Simulation summary

When a Hf substitutional on Sc in Sc₂Se₃ in C2/m (site 4g at 0 0.33 0, in the growth that favours it most) is calculated with r²SCAN with HSE06 band edges, the formation energy with Fermi level at valence band top (charge +1) is -1.33 eV and the formation energy with Fermi level at valence band top (charge 0) is 0.06 eV.